1. monoclinic SrYb2(PO4)2·2H2O (#12): DFT (r2SCAN) absorptance averaged over the solar spectrum in the opaque limit 92 %, VLT (10 nm film) 92 %, hyperbolic bandwidth 0.00 eV, average imaginary part of the interband relative permittivity (800–2500 nm) 1.1
2. orthorhombic Ca2AuP (#38): DFT (r2SCAN) absorptance averaged over the solar spectrum in the opaque limit 63 %, VLT (10 nm film) 32 %, hyperbolic bandwidth 0.00 eV, average imaginary part of the interband relative permittivity (800–2500 nm) 7.6
3. Sr3La2N4 (C2/m): DFT (r2SCAN) absorptance averaged over the solar spectrum in the opaque limit 74 %, VLT (10 nm film) 55 %, hyperbolic bandwidth 0.00 eV, average imaginary part of the interband relative permittivity (800–2500 nm) 4.2
4. YIn2F4 (I4/mmm): DFT (r2SCAN) absorptance averaged over the solar spectrum in the opaque limit 40 %, hyperbolic bandwidth 4.27 eV, average imaginary part of the interband relative permittivity (800–2500 nm) 5.5
5. Ag2SnSe2 (R-3m): DFT (r2SCAN) absorptance averaged over the solar spectrum in the opaque limit 56 %, VLT (10 nm film) 26 %, hyperbolic bandwidth 0.00 eV, average imaginary part of the interband relative permittivity (800–2500 nm) 11